| Compound | Space group | System | Theory | Remark | E_f [eV] |
|---|---|---|---|---|---|
| Mn₃MoN₄ | P6₃/mmc | neutral N monovacancy (VN), N-rich | DFT (r2SCAN) | - | 0.92 |
| Hf₈C₃N₂ | C2/m | neutral Hf monovacancy (VHf) (next to 3 C and 1 N), 26-atom cell, from the pure elements | SCAN+rVV10 | doubtful: it includes the strain energy of another functional's geometry | 5.23 |
| Ca₂PtAu | Amm2 | neutral Pt antisite on the Au site (PtAu), 24-atom cell, from the pure elements | DFT (LDA) | doubtful: it includes the strain energy of another functional's geometry | -0.10 |
| YMnGe | Pnma | neutral Ge vacancy, 24-atom cell, from the pure elements | DFT (r2SCAN) | - | 3.45 |
| Sn2Pt2S7Te | Cm | neutral S vacancy (site 1 of 5), 24-atom cell, from the pure elements | DFT (r2SCAN) | - | 1.69 |
| Y₆CN₂ | C2/m | neutral Y monovacancy (VY), site 4i at 0.3 0 0.37, Y-rich | r²SCAN+rVV10 | - | 2.71 |
| La₂Ir₄ZnGe₃ | P4̄m2 | neutral interstitial H atom (Hᵢ), 30-atom cell, from the pure elements | DFT (PBEsol) | doubtful: this method may have relaxed the cell to another structure than the given one | -0.05 |
| TiNb₂Sn | P4₂/mmc | neutral Ti monovacancy (VTi), 32-atom cell, from the pure elements | DFT (PBEsol) | - | 2.17 |
| In₃Ga₄As₇ | P1 | neutral Ga monovacancy (VGa) (site 4 of 4), 28-atom cell, from the pure elements | DFT (PBEsol) | - | 3.11 |
| YPdGa₂Al₄ | P4/mmm | neutral Pd monovacancy (VPd), 32-atom cell, from the pure elements | DFT (r2SCAN) | - | 3.39 |
| 3R-WS₂ | R3m | neutral W monovacancy (VW), W-rich | r²SCAN+rVV10 | - | 6.79 |
| Ta₂NbMoCo₈ | P3m1 | neutral Co monovacancy (VCo) (site 1 of 4), 36-atom cell, from the pure elements | PET-OMat-S (machine-learned potential) | - | 1.68 |
| K₂Sb₂SeTe₃ | P1 | neutral interstitial H atom (Hᵢ), 32-atom cell, from the pure elements | DFT (PBEsol) | - | 0.85 |
| ScZr2InN | P4/mmm | neutral Sc-on-Zr antisite, 30-atom cell, from the pure elements | DFT (r2SCAN) | - | -0.62 |
| W₃Ag | Pm3̄m | neutral Ag antisite on the W site (AgW), 32-atom cell, W-rich | DFT (PBEsol) | - | -1.11 |
| CrZrF₆ | I4/mmm | neutral Zr monovacancy (VZr), Zr-rich | r²SCAN+U | - | 9.75 |
| Hf₂Co₁₂Si₇ | P6̄ | neutral Hf monovacancy (VHf) (18-fold site), 42-atom cell, from the pure elements | optPBE-vdW | doubtful: it includes the strain energy of another functional's geometry | 3.96 |
| NiAgCu4Al2 | R3m | neutral Al-on-Ag antisite, 32-atom cell, from the pure elements | hybrid DFT (HSE06) | doubtful: it includes the strain energy of another functional's geometry | -0.62 |
| La₃Ge₆N₁₁ | P4bm | neutral La monovacancy (VLa), site 4c at 0.18 0.68 0.01, La-rich | DFT (r2SCAN) | - | 8.98 |
| LaPd₇ | Fm3̄m | neutral La self-interstitial (Laᵢ), 32-atom cell, Pd-rich | DFT (r2SCAN) | doubtful | 5.50 |
| YRuGa₃ | Pm3̄m | neutral Y monovacancy (VY), Y-rich | DFT (r2SCAN) | - | 3.22 |
| Pt₅Pd₂Zn | C2/m | neutral Zn monovacancy (VZn), 32-atom cell, from the pure elements | hybrid DFT (HSE06) | doubtful: it includes the strain energy of another functional's geometry | 2.62 |
| Ca₂Pd₄ZnSb₃ | P4̄m2 | neutral Sb monovacancy (VSb) (4-fold site), 30-atom cell, from the pure elements | SCAN+rVV10 | doubtful: it includes the strain energy of another functional's geometry | 2.96 |
| Cd₃Hg₂Te₅ | Cm | neutral Cd monovacancy (VCd) (site 2 of 3), 30-atom cell, from the pure elements | DFT (PBEsol) | doubtful | 2.08 |
| Sc₄RhPt₂Pd | R3̄m | neutral Pt antisite on the Pd site (PtPd), 32-atom cell, from the pure elements | MACE-MPA-0 (machine-learned potential) | - | -0.57 |
| La₃Ga₃Al | P1̄ | neutral Al antisite on the La site (AlLa) (next to 2 Al, 6 Ga and 4 La), 28-atom cell, from the pure elements | PET-OMat-S (machine-learned potential) | - | 1.39 |
| In₂AlTe₄ | I4̄2m | neutral Te monovacancy (VTe), 28-atom cell, from the pure elements | DFT (PBEsol) | doubtful: it relaxed to a cell whose proportions differ from the given one's by over 8% | 0.96 |
| Ti₃TaN₄ | Pm3̄m | neutral N monovacancy (VN), site 3d at 0.5 0 0, N-rich | DFT (r2SCAN) | - | 2.65 |
| ScGa₂AlN₄ | Cmmm | neutral Al monovacancy (VAl), 32-atom cell, from the pure elements | r²SCAN+D3(BJ)-ATM | - | 9.04 |
| Cs₂Rb₂OBr₂ | I4/mmm | neutral interstitial Li atom (Liᵢ), 35-atom cell, from the pure elements | r²SCAN+D3(BJ)-ATM | doubtful: it includes the strain energy of another functional's geometry | 0.74 |
| LaNb₂Al₄ | I4/mmm | neutral La monovacancy (VLa), 28-atom cell, from the pure elements | DFT (PBEsol) | - | 2.82 |
| Au7Ag2 | P-31m | neutral Ag vacancy, 27-atom cell, Au-rich | DFT (PBEsol) | - | 0.73 |